Computed values

PET-OMat-S (machine-learned potential) run on Rh₄AuMg₃ (space group P4/mmm) finished: unit cell volume (8 atoms) = 123.0 Å³
r²SCAN run on PbSiGe₂ (space group P4̄m2) finished: unit cell volume (Z = 1) = 103.9 Å³
HSEsol run on Hg3ZnTe4 (space group P-43m) finished: unit cell volume = 259.0 Å³, number of atoms in the cell = 8, volume per atom = 32.37 Å³
r²SCAN run on Rb₅P₃O₁₀ (space group C2/c) finished: unit cell volume (72 atoms) = 1346 Å³
MACE-MPA-0 (machine-learned potential) run on SrPbZrSnO₆ (space group I4̄) finished: unit cell volume (Z = 2) = 283.5 Å³
r²SCAN+rVV10 run on VO₂F (space group C2) finished: unit cell volume = 191.7 Å³, number of formula units Z = 4
MACE-MPA-0 (machine-learned potential) run on KNaO (space group Cmce) finished: unit cell volume (Z = 8) = 507.6 Å³
r²SCAN+rVV10 run on CsAg3Te2 (space group C2/m) finished: unit cell volume (Z = 4) = 705.1 Å³
r²SCAN run on Ag₄B₃C (space group P6̄m2) finished: unit cell volume (8 atoms) = 104.9 Å³, volume per atom = 13.11 Å³
vdW-DF-C09 run on ordered In₀.₅Ga₀.₅Se₀.₇₅Te₀.₂₅ (space group Fmm2) finished: unit cell volume (32 atoms) = 841.4 Å³, volume per atom = 26.29 Å³
PBEsol run on MnV₂Mo (space group Immm) finished: unit cell volume (8 atoms) = 102.4 Å³
r²SCAN run on ErNi₄P₂ (space group P4₂/mnm) finished: unit cell volume (14 atoms) = 175.6 Å³, volume per atom = 12.54 Å³
PBEsol+D3 run on pyrite-type ZnO₂ finished: unit cell volume = 114.3 Å³, number of atoms in the cell = 12
PBEsol run on GaInO₃ (space group R3c) finished: unit cell volume (hexagonal axes, 30 atoms) = 331.9 Å³
SevenNet-0 (machine-learned potential) run on SrZnO₂ (space group R3̄m) finished: unit cell volume (hexagonal axes, Z = 3) = 236.5 Å³
r²SCAN+rVV10 run on C₃₂H₂₄N₂O₂ (space group C2) finished: unit cell volume (120 atoms) = 1159 Å³
SCAN run on ZrIrCuIn (space group F-43m) finished: unit cell volume (16 atoms) = 265.5 Å³
PET-OMat-S (machine-learned potential) run on SrCaZrFeO₆ (space group F4̄3m) finished: unit cell volume = 514.4 Å³, number of formula units Z = 4
LDA run on Ga3AsSb2 (space group P63mc) finished: unit cell volume (12 atoms) = 311.1 Å³
PBE run on L12 TaAl₃ finished: unit cell volume = 63.92 Å³, number of formula units Z = 1
r²SCAN run on Ni3Pt2B2 (space group C2/m) finished: unit cell volume = 146.6 Å³, number of formula units Z = 2
r²SCAN+rVV10 run on K₄Y₃NpSe₈ (space group R3̄m) finished: unit cell volume (hexagonal axes) = 1392 Å³, number of formula units Z = 3
PBEsol+D3 run on B1 MgSe finished: unit cell volume = 161.9 Å³, number of atoms in the cell = 8
r²SCAN+rVV10 run on Ni3S8 (space group R-3) finished: unit cell volume (hexagonal axes) = 526.0 Å³, number of atoms in the cell = 33
HSE06 run on Ga₂SbSe₄ (space group I4/m) finished: unit cell volume (Z = 2) = 377.5 Å³, volume per atom = 26.97 Å³
PBEsol run on layered perovskite Sr₂TiO₄ finished: unit cell volume (Z = 2) = 187.2 Å³
r²SCAN run on pseudowollastonite-type BaGeO3 (space group C2/c) finished: unit cell volume = 1098 Å³, number of atoms in the cell = 60, volume per atom = 18.30 Å³
MS-B86bl run on Nb₃GeC (space group Cmcm) finished: unit cell volume = 293.1 Å³, number of formula units Z = 4
PET-OMat-S (machine-learned potential) run on ilmenite-type ZnSnO₃ (space group R3̄) finished: unit cell volume (hexagonal axes, Z = 6) = 357.8 Å³
vdW-DF3-opt2 run on Li2SO4·H2O (space group P21) finished: unit cell volume = 203.8 Å³, number of formula units Z = 2
r²SCAN+U run on NaCuNiF₆ (space group P312) finished: unit cell volume (9 atoms) = 110.3 Å³, volume per atom = 12.26 Å³
SCAN+rVV10 run on SnP (space group C2/m) finished: unit cell volume (Z = 12) = 613.5 Å³